Computed values

Ba4Nb2TeO12 (space group R3m), 300 K by DFT (r2SCAN) → frequency below which phonons contribute 50% of κ_L 54 1/cm, frequency below which phonons contribute 90% of κ_L 179 1/cm
Cs3SnPS7 (space group P-1) by r2SCAN+rVV10 → E_f -1.0 eV atom⁻¹
MoTe2 (space group P-6m2), neutral vacant Te site, Wyckoff position 2h (1/3, 2/3, 0.06), Te-rich limit by r2SCAN+rVV10 → unrelaxed formation energy E_f 3.05 eV, total moment difference (final − initial) 0.0 μB
Rh8Pt2Al (space group C2/m) by DFT (r2SCAN) → computed band gap in the presence of spin-orbit coupling 0.00 eV
Ce4US10 (space group I4/m) by DFT (r2SCAN) → energy above the hull (EAH) 39 meV/atom, E_coh per atom 5.38 eV atom⁻¹, density 5.30 g/cm3, E_form (SOC) -1.994 eV atom⁻¹
U(BH4)4 (space group Cmcm) by hybrid DFT (HSE06) → electronic contribution to the dielectric constant 3.21, refractive index 1.79, Δn 0.041, electronic zero-frequency reflectivity R(0) 0.080, electronic part of the polarisability (α_el) 18.0 Å³ per formula unit
MnP-type NiSi (space group Pnma), biaxially strained by +2% in the (100) plane by rSCAN → density of states N(E) averaged over approximately E_F ± 0.2 eV 0.261 states/eV per atom
HgZn17PdTe18(010) surface (space group Pmn2_1) by DFT (r2SCAN) → surface ionisation energy 4.9 eV
LuSF (space group R-3m), 600 K by DFT (r2SCAN) → frequency below which phonons contribute 50% of κ_L 53 1/cm, frequency below which phonons contribute 90% of κ_L 122 1/cm
RuNi(11-20) surface (space group P3m1), d_slab = 7.9 Å by HISS → WF 4.5 eV
AgMgCr2O8 (space group C2/m) by DFT (r2SCAN) → closest Cr–O contact distance 1.59 angstrom, closest Mg–O contact distance 2.07 angstrom, closest Ag–O contact distance 2.17 angstrom
Pd4Pt3Zn2 (space group C2/m) by DFT (r2SCAN) → ε′(633 nm) -15, absorptive part ε_2 of the complex permittivity for 633 nm light 22
TaNi2Sb2 (space group Pnma) by r2SCAN+rVV10 → principal component of the electric field gradient at the tantalum site 15.3 ×10²¹ V/m², asymmetry parameter η of the Ta EFG tensor 0.64, modulus of the tantalum nuclear quadrupole coupling e²Qq/h 1171 MHz, highest pure quadrupole resonance frequency of tantalum 240 MHz
Ba3Rh2Au2 (space group C2/m) by DFT (r2SCAN) → 44 component of the elastic stiffness tensor in Voigt notation 16.9 GPa, 55 component of the elastic stiffness tensor in Voigt notation 19.7 GPa, 66 component of the elastic stiffness tensor in Voigt notation 14.1 GPa, 15 component of the elastic stiffness tensor in Voigt notation 4.9 GPa, 25 component of the elastic stiffness tensor in Voigt notation 0.6 GPa, 35 component of the elastic stiffness tensor in Voigt notation 8.2 GPa
PdAu2F8 (space group C2/m) by r2SCAN+rVV10 → layer exfoliation energy 24.1 meV/Å², per-atom exfoliation energy 93 meV/atom, ionization potential (IP) of the isolated layer 7.74 eV
CsRbK2Sb2O5 (space group Cm) by r2SCAN shifted to the HSE06 gap → n(0) 1.78, electronic contribution to the dielectric constant 3.17, refractive index at 589 nm 1.83, long-wavelength refractive-index anisotropy 0.071, Δn(589 nm) 0.083, Abbe number 20
BaSrCu (space group I4mm) by hybrid DFT (HSE06) → E_f 0.0 eV atom⁻¹
Na4SiSe4 (space group Pnma) by r2SCAN+rVV10 → shear modulus G 12.3 GPa, Young's modulus of elasticity 31.3 GPa, Poisson's ratio ν 0.27, density 3.17 g/cm3, B 22.2 GPa, universal anisotropy index (5G_V/G_R + K_V/K_R − 6) 0.31
PtCu4Au5 (space group P4/mmm) by DFT (r2SCAN) → Im ε_inter at ħω = 0.5 eV 76, Im ε_inter at ħω = 0.75 eV 23, Im ε_inter at ħω = 1 eV 13, Im ε_inter at ħω = 1.25 eV 10, Im ε_inter at ħω = 1.5 eV 10, Im ε_inter at ħω = 2 eV 10
KMnSbI6 (space group P312) by DFT (LDA) → largest on-site spin moment 4.726 μB
Heusler TmAu2In(100) surface, terminated by a half layer of Au, with TmIn beneath by DFT (r2SCAN) → WF 4.3 eV
CaAs2O6 (space group P-31m), Cl on the O site, at the chemical potential limit most favorable to the defect by r2SCAN with HSE06 band edges → defect formation energy at mid-gap 2.13 eV
amorphous MgAl2O4, W on Al's site, mean over sites by hybrid DFT (HSE06) (remark: this method missed its lab check; a learned potential made the glass) → vertical CTL (+3 → +2) vs. VBM 3.27 eV, vertical (Franck–Condon) +3 → +2 transition level below the CBM 1.90 eV, vertical CTL (+2 → +3) vs. VBM 0.33 eV, vertical (Franck–Condon) +2 → +3 transition level below the CBM 4.84 eV, vertical CTL (+2 → +1) vs. VBM 4.41 eV, vertical (Franck–Condon) +2 → +1 transition level below the CBM 0.77 eV
La4Cu (space group I4/m) by DFT (r2SCAN) (remark: metallic, and in good metals electrons carry most of the heat) → B/G ratio 1.74, P-wave velocity V_P 2.88 km s⁻¹, sound velocity v_T (shear mode) 1.64 km s⁻¹, mean acoustic wave velocity 1.82 km s⁻¹, Θ_D 170 K, minimum lattice thermal conductivity 0.34 W/m-K